Task: estimate the PBEsol+SOC result for BaPbUCoO6 (P4/nmm, No. 129) (remark: doubtful).
Answer: near-Fermi-level density of states (DOS, window half-width ≈ 0.4 eV) 0.596 states/eV per atom

Q: What does hybrid DFT (HSE06) give for SrCaPtCu (F-43m)?
A: The lowest optical phonon frequency at Γ (imaginary shown as negative) is 54.65 cm⁻¹.

Task: estimate the r2SCAN+U and HSE06 result for Sr3LaMnCrO8 (Amm2, No. 38).
Answer: static dielectric constant ε0 19.5

Task: estimate the r2SCAN+rVV10 result for Cs2UO2(NO3)4 (P21/c, No. 14).
Answer: incompressibility 22 GPa

Q: What does r2SCAN+rVV10 with HSE06 band edges give for a substitutional F impurity at the S site in Zn4(P2S6)3 (C2/m, No. 12) (8j site at (0.08, 0.35, 0.34))?
A: The zero-phonon line for hole capture in charge state -1 is 1.40 eV, the Franck–Condon relaxation energy on hole trapping by the -1 charge state is 0.66 eV, the mean energy of the phonons coupled to hole capture by a centre of charge -1 is 21 meV, the Huang–Rhys factor S (lower bound, hole capture, q = -1) is 30.9, the classical barrier for nonradiative hole capture in charge state -1 is 0.21 eV and the vertical emission energy for radiative hole capture by the -1 state is 0.74 eV.

Q: What does DFT (r2SCAN) give for La7NiRh4 (Cm, No. 8)?
A: The ΔHf is -0.60 eV atom⁻¹.

Task: estimate the PBE0 result for a substitutional Al impurity at the Hf site complexed with a substitutional Sr impurity at the Hf site in HfZrO4 (Pc, No. 7) (chemically ordered alloy) (remark: the host may rearrange around Al_Hf–Sr_Hf(-1)).
Answer: charge-state transition level (-1/-3) referenced to the VBM 2.25 eV

Task: estimate the r2SCAN+rVV10 result for Ca2Ge2Bi (Cmmm, No. 65).
Answer: Fermi-level density of states 0.35 per eV per atom

Task: estimate the r2SCAN with HSE06 band edges result for Er3Si5 on Si(001), with segregated F (remark: this method failed its lab check; 4f levels left out).
Answer: electron barrier height 0.17 eV and hole barrier height 0.95 eV

Task: estimate the PET-MAD-S 1.6 (machine-learned potential) result for Pd7Sn7Pb (Pm).
Answer: incompressibility 85 GPa

Task: estimate the r2SCAN+rVV10 result for the PtSn(10-10)/Sc2Si2O7(010) interface.
Answer: minimum distance across the interface d_min 2.11 Å and interface dipole potential step ΔV 1.44 eV

Q: What does HSE06+SOC give for electrons in Ba2TiSe2S2 (I4/mmm)?
A: The maximum PF/τ at 300 K is 6.8 ×10¹⁰ W/(m K² s), the maximum PF/τ at 600 K is 13 ×10¹⁰ W/(m K² s) and the maximum PF/τ at 900 K is 17 ×10¹⁰ W/(m K² s).

Task: estimate the DFT (r2SCAN) result for Cu2ZnSiSeS3 (Cm, No. 8) (300 K).
Answer: 100 × F_cubic/F_harmonic at classical thermal displacements 20, % of heat-carrying phonon scattering from 4ph processes 13 and percentage of κ_lat carried by phonon coherences 2

Q: What does HSE06+SOC give for Zn2In2S5 (P63mc, No. 186)?
A: The intrinsic Seebeck coefficient at 600 K is -431 μV K⁻¹ and the intrinsic Seebeck coefficient at 900 K is -269 μV K⁻¹.

Q: What does DFT (r2SCAN) give for Zr2Ru5SnSi2 (P4/mbm)?
A: The density of states at the Fermi level with spin-orbit coupling is 0.21 per eV per atom.

Q: What does r2SCAN+rVV10 give for Hf2CBi2 (R-3m, No. 166)?
A: The computed band gap Eg is 0.00 eV.